First-principles data

Calculations on C₁₀H₁₈O₆ [P2₁/c] with r²SCAN+rVV10 yield an energy above the hull (EAH) of 138 meV per atom, a crystal binding energy relative to isolated atoms of 4.49 eV/atom and a density of 1.57 g/cc. Calculations on La2InGa3Al4 [Amm2] (-1.6% uniaxial strain along [001]) with SevenNet-l3i5 (machine-learned potential) (remark: without LO-TO splitting) yield a highest-frequency Γ mode without LO–TO splitting of 275 cm⁻¹. Calculations on NaZn₄P₃ [R3̄m] with r2SCAN yield an energy above the hull (EAH) of 0.0 meV per atom, a crystal binding energy relative to isolated atoms of 2.53 eV/atom and a density of 4.25 g/cc. With r²SCAN+rVV10, we obtain for Cs₄Ga₂Se₅ [P1̄] an average Cs vibrational frequency ωav of 55 cm⁻¹, an average Ga vibrational frequency ωav of 176 cm⁻¹ and an average Se vibrational frequency ωav of 121 cm⁻¹. With r2SCAN, we obtain for TiNi₉Ga₂ [P4/mmm] an occupation n_3d per Ti atom of 3.0, an EF-referenced center of mass of the occupied Ti 3d partial DOS of -2.75 eV, an occupation n_3d per Ni atom of 8.8, an EF-referenced center of mass of the occupied Ni 3d partial DOS of -2.04 eV, an occupation n_4s per Ga atom of 1.3 and an EF-referenced center of mass of the occupied Ga 4s partial DOS of -7.45 eV. With HSE06, we obtain for Be on Ga's site next to interstitial Li in β-Ga2O3 [C2/m] an association energy (isolated defects minus complex) for Fermi level at the host's own trapped hole's level of 0.16 eV, an association energy (isolated defects minus complex) for Fermi energy at mid-gap of 1.16 eV, an association energy (isolated defects minus complex) for Fermi energy at the conduction band edge of 1.16 eV and an association energy (isolated defects minus complex) for neutral defects of 4.14 eV. Calculations on ordered Sc₀.₄In₀.₄Al₀.₂N [R3m] (cell parameters taken from Sc₂Ga₂AlN₅) with EV93 yield a calculated bandgap energy of 2.01 eV. Calculations on Ba₃(AsO₄)₂ [R3̄m] with HSE06 yield a calculated bandgap energy of 6.33 eV.